First-principles data

DFT (r2SCAN) predicts that K₂NaSbF₆ in P2₁/c, No. 14 has an energy above hull of 77 meV/atom, a cohesive energy of 3.84 eV/atom, a density of 3.38 g/cm³ and a formation energy with spin-orbit coupling of -2.770 eV/atom.
DFT (r2SCAN) predicts that Pd2RhSb in P4/mmm has a states at the Fermi level per eV per atom of its element (Pd 4d) of 0.26, a states at the Fermi level per eV per atom of its element (Rh 4d) of 0.56, a states at the Fermi level per eV per atom of its element (Sb 5s) of 0.009 and a states at the Fermi level per eV per atom of its element (Sb 5p) of 0.11.
DFT (r2SCAN) predicts that Cu3Al in I4/mmm has a states at the Fermi level per eV per atom of its element (Cu 3d) of 0.090 and a states at the Fermi level per eV per atom of its element (Al 3p) of 0.44.
DFT (r2SCAN) predicts that TiNi4Al3 in P4/mmm has a resistivity times mean free path along worst axis of 9.87 ×10⁻¹⁶ Ω m².
r2SCAN+rVV10 gives SrHgGeS₄ in Ama2, No. 40 an energy above hull of 0.0 meV/atom, a cohesive energy of 3.73 eV/atom, a density of 4.75 g/cm³ and a formation energy with spin-orbit coupling of -1.013 eV/atom.
DFT (r2SCAN) predicts that MgCu₂Ge in Cmcm, No. 63 has a mean Bader charge (Mg) of 1.62 e, a mean Bader charge (Cu) of -0.41 e and a mean Bader charge (Ge) of -0.80 e.
DFT (r2SCAN) gives Y₂CO in R3̄m, No. 166 an interband ε2 (0.5 eV) of 9.4, an interband ε2 (0.75 eV) of 8.3, an interband ε2 (1 eV) of 8.0, an interband ε2 (1.25 eV) of 7.2, an interband ε2 (1.5 eV) of 6.6 and an interband ε2 (2 eV) of 6.4.
hybrid DFT (HSE06) gives ScTiNi₄Al₂ in P6̄m2, No. 187 a lowest optical phonon at the zone centre (negative if imaginary) of 102.3 cm⁻¹.
DFT (r2SCAN) predicts that Cu2ZnGeTeS3 in Cm has a bulk modulus of 73 GPa.
DFT (r2SCAN) gives MoRh₄Ir in Cmmm, No. 65 an interband ε2 (3 eV) of 25 and an interband ε2 (5 eV) of 5.5.
r2SCAN+D3(BJ)-ATM gives a Pt_Ge⁰ center (site 1 of 3) in ordered TiPtGe₀.₇₅Si₀.₂₅ in Cm, No. 8 (36-atom cell, from the pure elements) (remark: doubtful: it includes the strain energy of another functional's geometry) a formation energy of 2.47 eV.
DFT (r2SCAN) gives Y₈C₃NS₄ in R3̄m, No. 166 a unscreened plasma energy of free electrons of 3.12 eV, a least unscreened plasma energy over polarisations of 2.96 eV, a lowest plasmon of 1.02 eV, a width of clear window above plasmon of 0.36 eV, a sunlight absorbed by an opaque piece of 69 % and a daylight through a 10 nm film of 54 %.